crystal & symmetry & case & functional & result \\
\hline
SrLa2Te2F4 & I4/mmm & +2% uniaxial strain along [001] & PET-OMat-S (machine-learned potential) & ΔE vs. the undeformed cell 1.973 meV/atom; uniaxial tensile stress (negative in compression) 1.454 GPa \\
KNaAl$_{2}$Ge$_{2}$ & No. 99 & at a pressure of 4 GPa & HSE06 & theoretical energy gap 0.00 eV \\
ScZr$_{3}$P$_{4}$ & No. 13 & - & r²SCAN & wavelength of the reflectance dip 600 nm; R at the reflectance dip 33 % \\
Bi$_{2}$In$_{4}$S$_{9}$(100) [P2$_{1}$/m] on a Ge(100) [Fd$\bar{3}$m] substrate, lattice match 2 & - & - & r2SCAN+rVV10 with HSE06 band edges & E$_{v}$(Bi$_{2}$In$_{4}$S$_{9}$) - E$_{v}$(Ge) -2.55 eV; E$_{c}$(Bi$_{2}$In$_{4}$S$_{9}$) - E$_{c}$(Ge) -0.917 eV \\
C$_{12}$H$_{16}$N$_{4}$Na & No. 15 & - & r2SCAN+rVV10 shifted to the HSE06 gap & refractive index in the long-wavelength limit 1.87; high-frequency relative permittivity 3.49; optical constant n at 589 nm 2.11 \\
tetragonal Rh5UZn2 & I4/mmm, no. 139 & - & r²SCAN & average volume per atom 14.6 Å³/atom \\
Sc2AlF9 & P-3m1 & -1.6% biaxial strain in the (0001) plane & r2SCAN+D3(BJ)-ATM & ΔE vs. the undeformed cell 2.794 meV/atom; mean in-plane stress σ$_{∥}$ (positive = tensile) -1.923 GPa \\
IrBiS & No. 29 & - & r²SCAN & theoretical energy gap 0.83 eV \\
Na$_{3}$Ce$_{2}$PaS$_{6}$ & No. 12 & - & r²SCAN & ΔH$_{f}$ -1.95 eV atom⁻¹ \\
pyrite-type MgF$_{2}$ & - & - & r²SCAN & wavenumber ν̃ of the most intense IR line 365 cm⁻¹; maximum IR mode intensity 472 km/mol; infrared intensity sum 845 km/mol; highest polar longitudinal optical phonon frequency 608 cm⁻¹ \\
SiB$_{2}$O$_{5}$ & No. 55 & - & r²SCAN & average volume per atom 7.6 Å³/atom \\
FeNiHf2O6 & R3 & - & r²SCAN & magnetization M 0.60 Bohr magnetons per atom \\
Ba$_{2}$Mg$_{4}$Sn$_{3}$Ge & No. 115 & - & r²SCAN & number of electrons in occupied 4s states per Ge atom 1.8; normalized first moment of the occupied Ge 4s projected density of states about E$_{F}$ -7.97 eV; number of electrons in occupied 4p states per Ge atom 3.5; normalized first moment of the occupied Ge 4p projected density of states about E$_{F}$ -2.03 eV \\
Tl2USnTe4 & P2/m & - & r2SCAN+rVV10 & energy above hull (E$_{hull}$) 2 meV/atom; cohesive energy per atom 3.62 eV atom⁻¹; theoretical density 7.59 g/cm^3 \\
Ca2NBr & R-3m & neutral Ca vacancy, 28-atom cell, from the pure elements & GGA-PBEsol & ΔE$_{f}$ 5.22 eV \\
Be2PH & Pm & - & r²SCAN & modulus of elasticity in shear 59.9 GPa; Young's modulus (Y) 143 GPa; Poisson ratio 0.19; theoretical density 1.88 g/cm^3; bulk modulus (K) 73.9 GPa; A$_{U}$ 0.62 \\
Y$_{2}$(CN$_{2}$)$_{3}$ & No. 12 & C_N + N_C antisite pair, charge: 0 & r²SCAN & energy required to interchange two atoms on nearby lattice sites 2.80 eV \\
Ti$_{2}$VO$_{5}$ & No. 15 & - & r2SCAN+U & effective hole mass along a direction tilted 16° from the normal to the b–c plane 10 m0; b-axis hole mass m$_{h}$,b 15 m0; hole effective mass at 16° from the c axis 21 m0 \\
Na$_{2}$Si$_{3}$O$_{7}$ & No. 15 & - & r²SCAN & bulk modulus divided by modulus of rigidity 1.51; longitudinal wave velocity 7.97 km s⁻¹; transverse wave speed c$_{T}$ 4.73 km s⁻¹; average acoustic velocity 5.23 km s⁻¹; characteristic Debye temperature Θ 720 K; lower limit of lattice thermal conductivity 2.1 W/m-K \\
VCu$_{2}$ & No. 71 & - & r²SCAN & lowest zone-center optical phonon frequency (negative if imaginary) 130.1 cm⁻¹ \\
Mn$_{2}$Fe$_{21}$B$_{6}$ & No. 225 & - & r²SCAN & average atomic basin volume of manganese from Bader analysis 11.9 Å³; average atomic basin volume of iron from Bader analysis 10.9 Å³; average atomic basin volume of boron from Bader analysis 8.7 Å³ \\
Yb$_{3}$H$_{8}$ & No. 162 & - & r²SCAN & magnetization M 0.02 Bohr magnetons per atom \\
2H-WTe2 & P63/mmc & - & PBEsol on HSE06 bands + SOC & 300 K hole mobility along the crystallographic c axis 182.9 cm2/V·s \\
CsWOBr4 & C2 & - & r2SCAN+U+rVV10 & average atomic basin volume of cesium from Bader analysis 35.7 Å³; average atomic basin volume of tungsten from Bader analysis 12.5 Å³; average atomic basin volume of oxygen from Bader analysis 14.2 Å³; average atomic basin volume of bromine from Bader analysis 35.4 Å³ \\